Calculated properties

r2SCAN run on ZrPd2Pt5 (Fmmm) finished: energy above hull = 34 meV/atom, cohesive energy = 5.85 eV/atom, states at Fermi level = 0.84 per eV per atom, unenhanced Sommerfeld coefficient = 15.76 mJ/(mol K²), density = 16.9 g/cm³, formation energy with spin-orbit coupling = -0.540 eV/atom
r2SCAN run on Ca₂Ni₄InAs₃ (P-4m2, tetragonal) finished: energy above hull = 71 meV/atom, cohesive energy = 4.00 eV/atom, states at Fermi level = 0.61 per eV per atom, unenhanced Sommerfeld coefficient = 14.4 mJ/(mol K²), density = 6.47 g/cm³
r2SCAN run on KLi₄Pd₃F₁₂ (Im-3, cubic) finished: energy above hull = 7 meV/atom, cohesive energy = 3.82 eV/atom, states at Fermi level = 0.59 per eV per atom, unenhanced Sommerfeld coefficient = 28.0 mJ/(mol K²), density = 4.62 g/cm³
r2SCAN run on Sr₂ZnGa₇ (P-4m2, tetragonal) finished: energy above hull = 0.0 meV/atom, cohesive energy = 2.96 eV/atom, states at Fermi level = 0.26 per eV per atom, unenhanced Sommerfeld coefficient = 6.1 mJ/(mol K²), density = 5.86 g/cm³
r2SCAN run on ScNi₂Sn₃ (I4/mmm, tetragonal) finished: energy above hull = 106 meV/atom, cohesive energy = 4.15 eV/atom, states at Fermi level = 0.49 per eV per atom, unenhanced Sommerfeld coefficient = 6.90 mJ/(mol K²), density = 7.21 g/cm³, formation energy with spin-orbit coupling = -0.292 eV/atom
r2SCAN run on Ba2ZnGa4Ge3 (P-4m2) finished: energy above hull = 70 meV/atom, cohesive energy = 3.27 eV/atom, states at Fermi level = 0.26 per eV per atom, unenhanced Sommerfeld coefficient = 6.2 mJ/(mol K²), density = 6.14 g/cm³
r2SCAN run on La2NiIr3Ge4 (P-4m2) finished: energy above hull = 52 meV/atom, cohesive energy = 5.73 eV/atom, states at Fermi level = 0.52 per eV per atom, unenhanced Sommerfeld coefficient = 12.4 mJ/(mol K²), density = 10.79 g/cm³, formation energy with spin-orbit coupling = -0.789 eV/atom
r2SCAN run on YCuBC (P4/nmm) finished: energy above hull = 28 meV/atom, cohesive energy = 5.89 eV/atom, states at Fermi level = 0.23 per eV per atom, unenhanced Sommerfeld coefficient = 2.20 mJ/(mol K²), density = 5.78 g/cm³
r2SCAN run on CaMgAgGe2 (I-4m2) finished: energy above hull = 0.0 meV/atom, cohesive energy = 3.33 eV/atom, states at Fermi level = 0.19 per eV per atom, unenhanced Sommerfeld coefficient = 2.25 mJ/(mol K²), density = 5.05 g/cm³
r²SCAN+rVV10 run on Nb₃SbTe₃ (P6₃/m, hexagonal) finished: energy above hull = 8 meV/atom, cohesive energy = 4.88 eV/atom, states at Fermi level = 0.32 per eV per atom, unenhanced Sommerfeld coefficient = 5.32 mJ/(mol K²), density = 7.25 g/cm³, formation energy with spin-orbit coupling = -0.500 eV/atom
r2SCAN run on Sc₂Ti₃Ga₄ (P2₁/c, monoclinic) finished: energy above hull = 8 meV/atom, cohesive energy = 4.30 eV/atom, states at Fermi level = 0.68 per eV per atom, unenhanced Sommerfeld coefficient = 14.49 mJ/(mol K²), density = 5.28 g/cm³
r2SCAN run on Zr₄FeNiAs₂ (Pm, monoclinic) finished: energy above hull = 67 meV/atom, cohesive energy = 5.54 eV/atom, states at Fermi level = 0.56 per eV per atom, unenhanced Sommerfeld coefficient = 10.56 mJ/(mol K²), density = 7.31 g/cm³